First-principles data

GeP (germanium phosphide) [R3m] by r²SCAN+D3(BJ) -> cell volume (hexagonal axes) 261.1 Å³, number of atoms in the cell 12
Hf2ZrPb3 [Cmmm] by PET-OMat-S (machine-learned potential) -> cell volume 288.2 Å³, number of formula units Z 2
Li$_4$VN$_3$ [Ibca] by r2SCAN -> cell volume 601.0 Å³, number of atoms in the cell 64
MgZn5Se6 [P-62m] by SevenNet-0 (machine-learned potential) (remark: doubtful: it relaxed to a cell whose proportions differ from the given one's by over 8%) -> cell volume (Z = 1) 277.5 Å³
LiCa2AgCl6 [R3] by AM05 -> cell volume (hexagonal axes, Z = 3) 732.4 Å³
Ti4RuCu3 [Pmm2] by r2SCAN -> cell volume (Z = 1) 114.9 Å³
Sr2Ag3In [Cm] by HSEsol+SOC -> cell volume 312.7 Å³, number of formula units Z 2
Ti$_3$Ru$_6$AlSi$_2$ [C2/m] by r2SCAN -> cell volume (Z = 4) 645.6 Å³, volume per atom 13.45 Å³